Computed values

r²SCAN gives Pd2Ba2TeSeO12 (C2) a unit cell volume (36 atoms) of 532.7 Å³ and a volume per atom of 14.80 Å³.

rigid-ion Morse (force field) gives SnGe2SiO8 (Pmmn) a unit cell volume of 234.4 Å³, a number of formula units Z of 2 and a volume per atom of 9.765 Å³.

GGA-PBEsol gives HfTaC2 (P4/mmm) a unit cell volume of 46.05 Å³, a number of formula units Z of 1 and a volume per atom of 11.51 Å³.

SevenNet-0+D3(BJ) (machine-learned potential) gives ordered MgS0.8Se0.2 (Imm2) a unit cell volume (20 atoms) of 458.5 Å³ and a volume per atom of 22.92 Å³.

PET-MAD-S 1.6 (machine-learned potential) gives InSb (indium(III) antimonide) a unit cell volume of 279.8 Å³ and a number of atoms in the cell of 8.

GGA-PBE predicts that Mo6Mn2Co4C (Fd-3m) has a unit cell volume of 1294 Å³ and a number of atoms in the cell of 104.

r²SCAN gives Zn3AgHf2 (Fmmm) a unit cell volume of 819.4 Å³ and a number of atoms in the cell of 48.

GGA-PBEsol gives manganese(II) titanate-II a unit cell volume (hexagonal axes, Z = 6) of 311.7 Å³ and a volume per atom of 10.39 Å³.

GGA-PBE gives Ni4P (Cmcm) a unit cell volume (Z = 4) of 222.2 Å³ and a volume per atom of 11.11 Å³.

r²SCAN predicts that Al2Ir2FeMnTa2 (P-4m2) has a unit cell volume (Z = 1) of 112.9 Å³.

HSE06+D3 predicts that Mg3PN (R-3) has a unit cell volume (hexagonal axes) of 454.5 Å³, a number of atoms in the cell of 30 and a volume per atom of 15.15 Å³.

HSE gives Sn3TiO8 (Immm) a unit cell volume of 278.4 Å³ and a number of atoms in the cell of 24.